Within r2SCAN, SrMg2FeH8 [P-3m1] is found to have a bandgap pressure coefficient α_P of 17.8 meV/GPa, a theoretical hydrostatic deformation potential of the gap (dE_g/dlnV) of -1.02 eV, a theoretical V(∂E_g^dir/∂V) of -1.30 eV and a bulk modulus (K) of 57.0 GPa.

Ca2Pt4Zn3Ge [P-4m2] was studied in r2SCAN, where its width of the hyperbolic region equals 0.00 eV and its average interband dielectric loss factor ε″ over the 800–2500 nm band equals 41.